We ran r²SCAN on orthorhombic Mo3B4 in Immm, No. 71 and found that its unit cell volume is 134.4 Å³, its number of formula units Z is 2 and its volume per atom is 9.602 Å³.
When TiCo6Ge6 in P6/mmm is calculated with PBE, the conventional cell volume is 169.0 Å³ and the number of formula units Z is 1.
When hexagonal CaNi3CuB in P6/mmm, No. 191 is calculated with OFR2, the volume of the conventional unit cell is 148.2 Å³, the number of formula units Z is 2 and the volume per atom is 12.35 Å³.
We ran HSE06 on Mg2HfSn3I14 in P1 and found that its conventional cell volume is 909.2 Å³ and its number of formula units Z is 1.
We ran r²SCAN+rVV10 on monoclinic Ca6AuN in C2/m, No. 12 and found that its conventional cell volume (16 atoms) is 493.6 Å³.
When hemimorphite (Zn4Si2O7(OH)2·H2O) is calculated with r²SCAN+D3, the conventional cell volume (40 atoms) is 454.4 Å³.
When trigonal Pd3TeS3Se2 in P3m1, No. 156 is calculated with vdW-DF2, the volume of the conventional unit cell is 201.0 Å³, the number of formula units Z is 1 and the volume per atom is 22.34 Å³.
When MgCd2O3 in Immm is calculated with N12, the conventional cell volume (12 atoms) is 141.4 Å³.
We ran PBEsol on tetragonal AuCu5Al2 in I4/mmm, No. 139 and found that its conventional cell volume (Z = 2) is 205.1 Å³.
When rhombohedral V3InO6 in R3, No. 146 is calculated with PET-OMat-S (machine-learned potential), the unit cell volume (hexagonal axes, 30 atoms) is 339.8 Å³ and the volume per atom is 11.33 Å³.
We ran LDA on Mg2CdZnS4 in Pm and found that its volume of the unit cell (8 atoms) is 175.9 Å³.
We ran PET-MAD-S 1.6 (machine-learned potential) on orthorhombic In3BP3Sb in Amm2, No. 38 and found that its unit-cell volume (Z = 2) is 377.5 Å³ and its volume per atom is 23.59 Å³.
We ran PBE+D3(BJ) on As2Se3 in C2/m and found that its unit cell volume is 458.1 Å³ and its number of formula units Z is 4.
When monoclinic Ta2V2GaGe in C2/m, No. 12 is calculated with r²SCAN, the unit cell volume (12 atoms) is 180.6 Å³.
We ran MACE-MPA-0 (machine-learned potential) on orthorhombic Al4CS4 in Cmc21, No. 36 and found that its unit cell volume is 718.8 Å³ and its number of formula units Z is 4.
We ran PBEsol on Lu2S3 in R-3c and found that its unit cell volume (hexagonal axes, 30 atoms) is 693.8 Å³.
We ran CHGNet 0.3.0 (machine-learned potential) on trigonal Gd2O2Se in P-3m1, No. 164 and found that its volume of the unit cell is 92.40 Å³ and its number of formula units Z is 1.
When trigonal CaBe2As2 in P-3m1, No. 164 is calculated with r²SCAN, the unit cell volume is 88.20 Å³, the number of atoms in the cell is 5 and the volume per atom is 17.64 Å³.
We ran r²SCAN on orthorhombic TaNiPt in Pmmn, No. 59 and found that its volume of the unit cell (6 atoms) is 86.82 Å³ and its volume per atom is 14.47 Å³.
We ran PBEsol on orthorhombic MgLi2P in Pnma, No. 62 and found that its volume of the conventional unit cell is 264.7 Å³ and its number of formula units Z is 4.
When orthorhombic Ga3Al2P5 in Imm2, No. 44 is calculated with r²SCAN, the unit cell volume is 407.6 Å³, the number of formula units Z is 2 and the volume per atom is 20.38 Å³.
We ran HSE06 on Al3P2Sb in P-4m2 and found that its unit cell volume is 278.0 Å³ and its number of formula units Z is 2.
We ran r²SCAN on 2H-CuAlO2 in P63/mmc, No. 194 and found that its unit cell volume (Z = 2) is 79.17 Å³ and its volume per atom is 9.896 Å³.
When cubic BaSnO3 in Pm-3m is calculated with r²SCAN+rVV10, the unit cell volume is 69.92 Å³ and the number of atoms in the cell is 5.
We ran r²SCAN+U on rhombohedral Ga3MoO6 in R-3, No. 148 and found that its cell volume (hexagonal axes, Z = 6) is 613.2 Å³.
We ran r²SCAN on SrRh3B2 in P6/mmm and found that its cell volume V (6 atoms) is 80.94 Å³.
When tetragonal CrNi5Cu2 in I4/mmm, No. 139 is calculated with BEEF-vdW (remark: doubtful), the volume of the conventional unit cell (Z = 2) is 182.5 Å³.
When SiC in P3m1 is calculated with PBEsol, the unit cell volume is 64.41 Å³ and the number of atoms in the cell is 6.
When rhombohedral ErAlB2O6 in R-3, No. 148 is calculated with PBEsol, the cell volume V (hexagonal axes) is 289.7 Å³ and the number of formula units Z is 3.
When trigonal GaAl3N2As2 in P3m1, No. 156 is calculated with HSE06, the cell volume is 129.6 Å³ and the number of formula units Z is 1.
We ran r²SCAN on monoclinic CsAgS3 in C2/c, No. 15 and found that its unit cell volume is 572.5 Å³, its number of atoms in the cell is 20 and its volume per atom is 28.63 Å³.
When orthorhombic TaW in Cmme, No. 67 is calculated with EAM (force field), the cell volume is 134.5 Å³ and the number of formula units Z is 4.